IrPdCuGa (space group F-43m); PET-OMat-S (machine-learned potential); lowest q = 0 optical phonon frequency ν_opt (minus sign if imaginary): 140.4 cm^-1
Ni4Ag4Ge (space group I4/mmm); DFT-PBEsol; lowest q = 0 optical phonon frequency ν_opt (minus sign if imaginary): 67.28 cm^-1
Al3P2As (space group I-4m2), +1% biaxial strain in the (001) plane; PET-OMat-S (machine-learned potential); lowest q = 0 optical phonon frequency ν_opt (minus sign if imaginary): 104.7 cm^-1; average κL at room temperature: 44.28 W/(m K); in-plane (⊥ c) lattice thermal conductivity at room temperature: 50.92 W/(m K); directionally averaged lattice thermal conductivity at room temperature without isotope scattering: 44.28 W/(m K)
HfNbCr4 (space group F-43m); DFT-r2SCAN; lowest q = 0 optical phonon frequency ν_opt (minus sign if imaginary): 175.2 cm^-1
Sc2S (space group P4/nmm), +1.5% biaxial strain in the (100) plane; HISS; lowest q = 0 optical phonon frequency ν_opt (minus sign if imaginary): 93.22 cm^-1
MgSc2SeSTe2 (space group P1); MACE-MPA-0 (machine-learned potential); lowest q = 0 optical phonon frequency ν_opt (minus sign if imaginary): 46.59 cm^-1
Ba2CuNiO4 (space group C2/m), -3% biaxial strain in the (001) plane, other dimensions held; DFT-r2SCAN; lowest q = 0 optical phonon frequency ν_opt (minus sign if imaginary): 60.95 cm^-1
Cu2TlGaS4 (space group I-4); DFT-r2SCAN; lowest q = 0 optical phonon frequency ν_opt (minus sign if imaginary): 66.49 cm^-1
FeNi2ZnN (space group P4/mmm); DFT-r2SCAN; lowest q = 0 optical phonon frequency ν_opt (minus sign if imaginary): 140.8 cm^-1
TiSnPt2Se8 (space group P2/m); r²SCAN+rVV10; lowest q = 0 optical phonon frequency ν_opt (minus sign if imaginary): -121.8 cm^-1
MoTaSnSe6 (space group P3m1); r²SCAN+rVV10; lowest q = 0 optical phonon frequency ν_opt (minus sign if imaginary): 19.97 cm^-1
C2HgN2Te2 (space group P21/c); DFT (LDA); lowest q = 0 optical phonon frequency ν_opt (minus sign if imaginary): 20.90 cm^-1
LuNbO4 (lutetium niobate) (space group F-43m); WC; lowest q = 0 optical phonon frequency ν_opt (minus sign if imaginary): 37.66 cm^-1
Cl (chlorine) (space group P21/c), at 1.5 GPa; r²SCAN+D3(BJ); lowest q = 0 optical phonon frequency ν_opt (minus sign if imaginary): 83.42 cm^-1
Nb3Ir (space group Pm-3n); DFT-r2SCAN; lowest q = 0 optical phonon frequency ν_opt (minus sign if imaginary): 112.9 cm^-1
CsGaSe2 (space group C2/c), at 1 GPa; DFT-PBEsol; lowest q = 0 optical phonon frequency ν_opt (minus sign if imaginary): 30.52 cm^-1; average electronic part of the relative permittivity: 4.909; static refractive index n(0) averaged over directions: 2.216
SbI3Br2Cl6 (space group P-1), at 1.5 GPa; HSE06+D3(BJ); lowest q = 0 optical phonon frequency ν_opt (minus sign if imaginary): 47.07 cm^-1
HfTi2 (space group P6/mmm); DFT-PBEsol; lowest q = 0 optical phonon frequency ν_opt (minus sign if imaginary): 133.5 cm^-1; ρph(300 K) in the ab plane: 41.26 μΩ·cm; phonon-limited resistivity along the c axis at room temperature: 54.92 μΩ·cm; electron mean free path λ (300 K): 3.522 nm
Cd2Sn2S3Se (space group Cm); DFT-PBEsol; lowest q = 0 optical phonon frequency ν_opt (minus sign if imaginary): 40.84 cm^-1; average electronic part of the relative permittivity: 12.51; static refractive index n(0) averaged over directions: 3.537
Hf2TaSn (space group Cmcm); DFT-HSE06; lowest q = 0 optical phonon frequency ν_opt (minus sign if imaginary): 71.75 cm^-1
Cs3TeO4F (space group P-43m), -1.5% biaxial strain in the (111) plane; DFT-PBEsol; lowest q = 0 optical phonon frequency ν_opt (minus sign if imaginary): 24.26 cm^-1; average electronic part of the relative permittivity: 2.668; static refractive index n(0) averaged over directions: 1.633; extraordinary minus ordinary refractive index: -0.002
NiCoO2 (space group R-3m), +1.2% biaxial strain in the (0001) plane; rigid-ion Morse (force field); lowest q = 0 optical phonon frequency ν_opt (minus sign if imaginary): -156.1 cm^-1
Zr2PdAl3 (space group R-3m), +3% uniaxial strain along [1-100], other dimensions held; DFT-r2SCAN; lowest q = 0 optical phonon frequency ν_opt (minus sign if imaginary): 111.8 cm^-1
CuAl (space group P6/mmm); PET-OMat-S (machine-learned potential); lowest q = 0 optical phonon frequency ν_opt (minus sign if imaginary): 107.2 cm^-1
V4CoZn (space group P4/mmm); PET-OMat-S (machine-learned potential); lowest q = 0 optical phonon frequency ν_opt (minus sign if imaginary): 66.45 cm^-1
Pb2GeTe2F2 (space group P-4m2), on the lattice of Ba2GeTe2F2; DFT-PBEsol; lowest q = 0 optical phonon frequency ν_opt (minus sign if imaginary): -56.41 cm^-1
MgCuAl4 (space group C2/m); DFT-PBEsol; lowest q = 0 optical phonon frequency ν_opt (minus sign if imaginary): 59.42 cm^-1
GaAl5PAs5 (space group P3m1), +2.4% biaxial strain in the (0001) plane; DFT-r2SCAN; lowest q = 0 optical phonon frequency ν_opt (minus sign if imaginary): 45.55 cm^-1; average electronic part of the relative permittivity: 8.683; static refractive index n(0) averaged over directions: 2.947
TiNbAu (space group P4/nmm), +2.4% uniaxial strain along [100]; DFT-r2SCAN; lowest q = 0 optical phonon frequency ν_opt (minus sign if imaginary): 81.17 cm^-1
Zn2SSe (space group P-4m2), at 1.5 GPa; DFT-r2SCAN; lowest q = 0 optical phonon frequency ν_opt (minus sign if imaginary): 62.97 cm^-1
Co2Pt5Ni3 (space group C2/m); EAM (force field); lowest q = 0 optical phonon frequency ν_opt (minus sign if imaginary): 62.00 cm^-1
Sc3Al2N5 (space group R-3m), +3% biaxial strain in the (0001) plane; DFT-r2SCAN; lowest q = 0 optical phonon frequency ν_opt (minus sign if imaginary): 116.5 cm^-1